First-principles data

## monoclinic MgPt(CN)₂ (C2/c, monoclinic)
GGA-PBEsol results
magnetic moment: 0.00 μB/formula unit

## orthorhombic Cs₂SrF₄ (Cmce, orthorhombic)
GGA-PBEsol results
magnetic moment: 0.00 μB/formula unit

## cubic Y₃UOs₄ (Im3̄m, cubic)
GGA-PBE results
magnetic moment: 0.00 μB/formula unit

## InCdTiCl6 (P312)
HSE06 results
remark: another spin order may be lower
magnetic moment: 1.00 μB/formula unit

## tetragonal Hf₂TaWNi₄ (P4/mmm, tetragonal)
r²SCAN results
magnetic moment: 0.00 μB/formula unit

## rhombohedral HfTaC₂ (R3̄m, rhombohedral)
r²SCAN results
magnetic moment: 0.00 μB/formula unit

## MgPd2Be (P4/mmm)
r²SCAN results
magnetic moment: 0.00 μB/formula unit

## monoclinic PaTa₂B₃O₁₂ (C2/c, monoclinic)
r²SCAN results
magnetic moment: 0.00 μB/formula unit

## hexagonal NaAs₄O₆Cl (P6/mmm, hexagonal)
vdW-DF3-opt2 results
magnetic moment: 0.00 μB/formula unit

## TiVO4 (Cmcm)
r²SCAN results
remark: another spin order may be lower
magnetic moment: 1.00 μB/formula unit

## cubic calcium pyroniobate (Fd3̄m, cubic)
r²SCAN results
magnetic moment: 0.00 μB/formula unit

## tetragonal PaPuO₆ (I4/m, tetragonal)
r²SCAN results
magnetic moment: 0.00 μB/formula unit

## tetragonal Nd₄Cu₃As₈ (P4̄2m, tetragonal)
r²SCAN results
remark: 4f moments left out
magnetic moment: 0.00 μB/formula unit

## rhombohedral Cr₂Te₂Se (R3̄m, rhombohedral)
r2SCAN+rVV10 results
magnetic moment: 0.00 μB/formula unit

## BaRhH2 (P4/mmm)
r²SCAN results
magnetic moment: 0.00 μB/formula unit

## CuCoAuSe3 (R3m)
r2SCAN+rVV10 results
magnetic moment: 0.00 μB/formula unit

## orthorhombic Sc₅As₄S (Immm, orthorhombic)
r²SCAN results
magnetic moment: 0.00 μB/formula unit

## PN2 (Pa-3)
r²SCAN results
magnetic moment: 0.00 μB/formula unit

## orthorhombic GdNiSn (Pnma, orthorhombic)
PBE+U results
magnetic moment: 0.00 μB/formula unit

## orthorhombic LaIrCu (Pnma, orthorhombic)
r²SCAN results
magnetic moment: 0.00 μB/formula unit

## monoclinic chromium thiophosphate (C2/m, monoclinic)
HSE06 results
remark: other calculations of this phase find no net moment
magnetic moment: 3.0 μB/formula unit

## orthorhombic NiCr₂Se₂S₂ (Imma, orthorhombic)
r²SCAN results
magnetic moment: 4.00 μB/formula unit

## Tl2GaTiBr6 (P-1)
r2SCAN+U+rVV10 results
magnetic moment: 0.00 μB/formula unit

## cubic perovskite calcium stannate
r²SCAN results
magnetic moment: 0.00 μB/formula unit

## trigonal Y₂Mn₂Te₅ (P3̄, trigonal)
r2SCAN+rVV10 results
magnetic moment: 0.00 μB/formula unit

## tetragonal europium(II) tungstate (I4₁/a, tetragonal)
r2SCAN+D3 results
remark: D3 may have made this false
magnetic moment: 7.00 μB/formula unit

## Be2PoTe (Pmc21)
r2SCAN+rVV10 results
magnetic moment: 0.00 μB/formula unit

## cubic Yb₂MnH₆ (Fm3̄m, cubic)
r²SCAN results
magnetic moment: 1.00 μB/formula unit

## cubic CoGaSn (F4̄3m, cubic)
r²SCAN results
magnetic moment: 0.00 μB/formula unit

## tetragonal Au₂CoSn (P4/mmm, tetragonal)
optB88-vdW results
remark: another spin order may be lower
magnetic moment: 1.48 μB/formula unit

## monoclinic AgCdInS₃ (Cm, monoclinic)
HSE06 results
magnetic moment: 0.00 μB/formula unit

## cubic Pr₇Ni₈AlBi₈ (F4̄3m, cubic)
r²SCAN results
remark: 4f moments left out
magnetic moment: 0.00 μB/formula unit